DFT results

Crystal	Space group	Theory	Result
orthorhombic I7 Tl1	Pba2	r2SCAN+rVV10	volumetric mass density 5.49 g/cm3; cohesive energy of the solid 1.74 eV per atom
TiSi2C3	I-4m2	PET-OMAD-S (machine-learned potential)	lowest q = 0 optical phonon frequency ν_opt (minus sign if imaginary) 205.4 cm^-1; average lattice thermal conductivity at 300 K 113.7 W/(m K); 300 K lattice thermal conductivity (LTC) transverse to the c axis 139.8 W/(m K); κ_l,avg (300 K, no isotope scattering) 126.7 W/(m K)
orthorhombic Br1 In1 La2 Se4	Pbam	r2SCAN	formation energy -1.79 eV per atom
trigonal As2 Cd2 Sr1	P-3m1	PBEsol	lowest q = 0 optical phonon frequency ν_opt (minus sign if imaginary) 61.60 cm^-1; average lattice thermal conductivity at 300 K 2.830 W/(m K); 300 K lattice thermal conductivity (LTC) transverse to the c axis 3.122 W/(m K); lattice contribution to the c-axis thermal conductivity at 300 K 2.246 W/(m K); κ_l,avg (300 K, no isotope scattering) 2.850 W/(m K)